Calculations on GeMn$_{2}$Nb$_{3}$ (space group I4$_{1}$/amd) (double counting: fixed, bands: r2scan, kelvin: 600) with r²SCAN+DMFT at 600 K with a fixed double counting yield a magnetic ions' share of the states at the poorer edge of the gap by DMFT, taken as 0 if there is no gap or a wide band sets it of 0.00 %.
With r²SCAN+DMFT at 600 K with a fixed double counting, we obtain for BCr$_{3}$Fe$_{3}$P$_{2}$ (space group P$\bar{6}$2m) (double counting: fixed, bands: r2scan, kelvin: 600) a magnetic ions' share of the states at the poorer edge of the gap by DMFT, taken as 0 if there is no gap or a wide band sets it of 0.00 %.
With PBEsol+DMFT at 600 K with a fixed double counting, we obtain for Fe$_{4}$GaMn (space group P$\bar{1}$) a magnetic ions' share of the states at the poorer edge of the gap by DMFT, taken as 0 if there is no gap or a wide band sets it of 0.00 %.
Calculations on Ca$_{7}$Co$_{4}$LaN$_{8}$Ni$_{4}$ (space group Pmm2) (double counting: fixed, bands: r2scan, kelvin: 600) with r²SCAN+DMFT at 600 K with a fixed double counting yield a magnetic ions' share of the states at the poorer edge of the gap by DMFT, taken as 0 if there is no gap or a wide band sets it of 0.00 %.
Calculations on Ba$_{4}$Ir$_{2}$O$_{9}$ (space group P$\bar{3}$m1) with r²SCAN+DMFT at 600 K yield a magnetic ions' share of the states at the poorer edge of the gap by DMFT, taken as 0 if there is no gap or a wide band sets it of 0.00 %.
With PBEsol+DMFT at 600 K, we obtain for TmCrF6 (space group Fm-3m) (remark: 4f levels left out) a magnetic ions' share of the states at the poorer edge of the gap by DMFT, taken as 0 if there is no gap or a wide band sets it of 84 %.
With PBEsol+DMFT at 600 K, we obtain for FeO (space group C2/c) a magnetic ions' share of the states at the poorer edge of the gap by DMFT, taken as 0 if there is no gap or a wide band sets it of 0.00 %.
Calculations on PbNiO3 (space group R3c) (double counting: following, bands: r2scan, kelvin: 600) with r²SCAN+DMFT at 600 K yield a magnetic ions' share of the states at the poorer edge of the gap by DMFT, taken as 0 if there is no gap or a wide band sets it of 0.00 %.